Simulation summary

With r2SCAN+rVV10, we obtain for monoclinic C8H4Br2O2 (C2/c) a hole eff. mass (b direction) of 2.1 m_0, a m* of holes at 10° from the c-axis of 4.3 m_0 and an effective mass of holes at 10° to the bc-plane normal of 12 m_0.
With hybrid DFT (HSE06), we obtain for tetragonal Na2HAt (P4/nmm) a calculated Eg (direct) of 3.97 eV, a calculated electronic band gap Eg with SOC included of 3.31 eV and a calculated spin-orbit-corrected direct band-gap energy of 3.31 eV.
As measured, CaF2 (Fm-3m) has a longitudinal speed of sound of 6.696 km/s (273.1 K, Hill average of single-crystal constants), a transverse speed of sound of 3.67 km/s (295.5 K, Hill average of single-crystal constants) and a Debye temperature of 470 K (fluorite). Calculations on fluorite CaF2 with revTPSS yield a longitudinal sound speed cl of 6.56 km s⁻¹, a transverse speed of sound of 3.62 km s⁻¹ and a Debye temperature of 500 K.
Calculations on amorphous 33.1In2O3·32.2Al2O3·34.7SnO2 with DFT (r2SCAN) (remark: a learned potential made the glass) yield a static k value of 13.104.
With r2SCAN+rVV10, we obtain for monoclinic La2HBr3 (C2/m) a number of 4p electrons per bromine atom in filled states of 5.3 and a centre of gravity of the occupied Br 4p states with respect to the top of the valence band of -5.18 eV.
Calculations on CaLa2Cr2Ti2O12 (C2) with r2SCAN+U yield a number of 3d electrons per titanium atom in filled states of 1.9, a centre of gravity of the occupied Ti 3d states with respect to the top of the valence band of -3.65 eV, a number of 2p electrons per oxygen atom in filled states of 4.9 and a centre of gravity of the occupied O 2p states with respect to the top of the valence band of -2.70 eV.
With DFT (r2SCAN), we obtain for hexagonal CaPtO3 (P6322) a Pugh's ductility index (B/G) of 2.29, a longitudinal wave velocity of 5.00 km s⁻¹, a vt of 2.63 km s⁻¹, a mean sound velocity vm of 2.94 km s⁻¹, a Debye temperature of 365 K and a minimum phonon thermal conductivity of 0.99 W m⁻¹ K⁻¹.
With DFT (r2SCAN), we obtain for Lu2NiSb2 (R3m) a V/N of 23.5 Å3/atom.
Calculations on orthorhombic BiO2 (Pnna) with DFT (r2SCAN) (remark: has imaginary modes) yield a minimum phonon frequency (negative if imaginary) of -19 cm-1 and a phonon cutoff frequency of 678 cm-1.
Calculations on a neutral molybdenum-site vacancy (V_Mo) (next to 6 Se) in rhombohedral ordered MoSe1.5Te0.5 (R3m) (supercell of 24 atoms) with rev-vdW-DF2 (remark: doubtful: the moment doesn't fit the electron count, so bands are partly filled on this k-mesh) yield a net magnetic moment of the simulation cell (spin only) of 1.458 μ_B and a maximum spin magnetic moment on a single atom of 0.198 μ_B.
Calculations on tetragonal Ti4Bi2P (I4/mcm) with DFT (r2SCAN) yield a smallest phosphorus–phosphorus separation d_min of 2.44 Å, a minimum Ti–P interatomic distance of 2.50 Å and a minimum Ti–Bi interatomic distance of 2.88 Å.
Calculations on monoclinic Y4Al2P (C2/m) with DFT (r2SCAN) yield a shear modulus G of 27.5 GPa, a modulus of elasticity in tension of 72.2 GPa, a Poisson ratio (ν) of 0.31, a volumetric mass density of 4.01 g/cm³, a bulk modulus of elasticity of 62.3 GPa and a Ranganathan–Ostoja-Starzewski anisotropy index of 6.7.
Calculations on Cd2Ge2AsP3 (C2) with DFT (r2SCAN) yield a formation energy per atom of -0.16 eV per atom.
With r2SCAN+rVV10, we obtain for monoclinic Cu2HgSiTe3Se (Cm) an energy above the convex hull of 23 meV atom⁻¹, a cohesive energy (E_coh) of 3.18 eV per atom, a volumetric mass density of 6.49 g/cm³ and an energy of formation including the spin-orbit interaction of -0.170 eV per atom.
With r2SCAN+U and HSE06, we obtain for rhombohedral ordered In0.5Ga0.5CrO3 (R3) (remark: signs depend on the cell's orientation) a piezoelectric constant d11 of -1.5 pC/N, a piezoelectric constant d14 of -0.1 pC/N, a piezoelectric constant d15 of 2.3 pC/N, a piezoelectric constant d22 of 1.3 pC/N, a piezoelectric constant d31 of 1.5 pC/N and a piezoelectric constant d33 of -4.0 pC/N.
Calculations on tetragonal Li3Mn8Al5 (I4/mmm) with DFT (r2SCAN) (remark: the magnetic order is undecided) yield a largest atomic magnetic moment of 3.66 μ_B, a magnetic polarization J of 0.00 T, a Fermi-level spin polarization magnitude of 0.00 % and an energy of the lowest non-ferromagnetic order relative to the ferromagnetic state of -3.5 meV per magnetic atom.
With r2SCAN+rVV10 and r2SCAN, we obtain for tetragonal Ba4SnTe5 (I4) (remark: signs depend on the cell's orientation) a piezoelectric constant d14 of 7.8 pC/N, a piezoelectric constant d15 of -13.9 pC/N, a piezoelectric constant d31 of -0.7 pC/N and a piezoelectric constant d33 of -1.8 pC/N.
With DFT (r2SCAN), we obtain for Y5Cu4Au (P4/mmm) an ε2 at 3 eV excluding the intraband (Drude) term of 6.2 and an ε2 at 5 eV excluding the intraband (Drude) term of 8.4.
With r2SCAN+rVV10, we obtain for AgBiSn2Te4 (P2/m) a Bader volume averaged over Ag sites of 21.5 Å³, a Bader volume averaged over Bi sites of 27.2 Å³, a Bader volume averaged over Sn sites of 25.3 Å³ and a Bader volume averaged over Te sites of 35.7 Å³.
Calculations on Mg3TaPt4 (P4/mmm) with DFT (r2SCAN) yield an incompressibility of 155 GPa.
With r2SCAN+U, we obtain for ZrMoO4 (I41/amd) a θCW of 50 K.
Calculations on Ca3Au4In4 (Immm) with DFT (r2SCAN) (remark: metallic, and in good metals electrons carry most of the heat) yield a Pugh's ductility index (B/G) of 3.36, a longitudinal wave velocity of 3.34 km s⁻¹, a vt of 1.54 km s⁻¹, a mean sound velocity vm of 1.74 km s⁻¹, a Debye temperature of 180 K and a minimum phonon thermal conductivity of 0.43 W m⁻¹ K⁻¹.
Calculations on hexagonal La12PdAuIn4 (P-62m) (biaxially strained by -1.5% in the (0001) plane) with BEEF-vdW yield a density of states within about 0.4 eV of the Fermi energy of 1.445 states/eV per atom, an elastic strain energy of 1.424 meV atom⁻¹ and a half-trace of the in-plane stress tensor (compression negative) of -0.659 GPa.
With DFT (r2SCAN), we obtain for orthorhombic ordered Sn0.75Ge0.25O2 (Immm) a calculated minimum vertical band gap of 1.717 eV.